Crystal & Space group & Theory & Result \\
\hline
Y$_2$ZrN$_3$ & Immm, no. 71 & r2SCAN & conventional cell volume 163.2 Å³; number of atoms in the cell 12 \\
InGaAs$_2$ & P3m1, no. 156 & PBE & volume of the conventional unit cell 106.7 Å³; number of atoms in the cell 4 \\
AuBiF$_4$ & Cmmm, no. 65 & PBE+D3(BJ) & unit cell volume (Z = 2) 233.2 Å³; volume per atom 19.43 Å³ \\
RbMg6Se6Br & Imm2 & r²SCANh & unit-cell volume 781.5 Å³; number of formula units Z 2; volume per atom 27.91 Å³ \\
TiNbMoCu & Pmmm & r2SCAN & volume of the unit cell (Z = 4) 248.1 Å³ \\
TaNiIr$_2$ & Cmcm, no. 63 & r2SCAN & unit cell volume (32 atoms) 450.2 Å³; volume per atom 14.07 Å³ \\
CSi$_3$ & Pmn2$_1$, no. 31 & PBE & unit-cell volume 119.4 Å³; number of formula units Z 2 \\
RbMnCrF$_6$ & F$\bar{4}$3m, no. 216 & PBE & unit cell volume 545.0 Å³; number of atoms in the cell 36; volume per atom 15.14 Å³ \\
C14 TaCo$_2$ & P6$_3$/mmc, no. 194 & PET-OMat-S (machine-learned potential) & unit cell volume (12 atoms) 151.7 Å³ \\
CaAl2O4 & P21/m & HSE06 & unit cell volume 144.3 Å³; number of atoms in the cell 14 \\
CdPbSeTe & P4/nmm, no. 129 & r2SCAN & volume of the unit cell (Z = 2) 237.1 Å³; volume per atom 29.64 Å³ \\
MgFeO$_2$ & P4/mmm, no. 123 & PBE & unit-cell volume 41.12 Å³; number of formula units Z 1 \\
NbAuAl$_2$ & P4/mmm, no. 123 & r2SCAN & cell volume V 64.32 Å³; number of atoms in the cell 4 \\
Ba$_3$CaP$_2$O & P4/mmm, no. 123 & PBEsol & unit cell volume (Z = 1) 227.7 Å³; volume per atom 32.53 Å³ \\
CaRhO$_6$Cl & P312, no. 149 & r2SCAN & unit cell volume (Z = 1) 104.3 Å³; volume per atom 11.59 Å³ \\
Au5Ga2Ge2 & C2/m & PBEsol & volume of the conventional unit cell (Z = 2) 345.4 Å³ \\
Ce$_2$PuBr$_8$ & C2/m, no. 12 & r²SCAN+rVV10 & conventional cell volume 711.5 Å³; number of formula units Z 2 \\
In$_3$BN$_4$ & R$\bar{3}$m, no. 166 & LAK & volume of the unit cell (hexagonal axes, 24 atoms) 267.9 Å³ \\
Ga$_2$SeS & R3m, no. 160 & rev-vdW-DF2 & conventional cell volume (hexagonal axes, 12 atoms) 280.1 Å³ \\
La$_2$CuAg & R3m, no. 160 & PET-OMat-S (machine-learned potential) & unit cell volume (hexagonal axes) 353.8 Å³; number of formula units Z 3; volume per atom 29.48 Å³ \\
Nb$_3$Cu & P4/nmm, no. 129 & r2SCAN & unit cell volume (8 atoms) 132.4 Å³ \\
TiCrCo$_2$Sb$_2$ & R3m, no. 160 & SevenNet-l3i5 (machine-learned potential) & unit cell volume (hexagonal axes, 18 atoms) 303.2 Å³ \\
Tl$_4$PbTe$_3$ & R$\bar{3}$m, no. 166 & r²SCAN+rVV10 & unit cell volume (hexagonal axes, 24 atoms) 827.0 Å³; volume per atom 34.46 Å³ \\
W$_2$V$_2$Si$_3$Ge & Pm, no. 6 & r2SCAN & volume of the conventional unit cell (8 atoms) 114.2 Å³ \\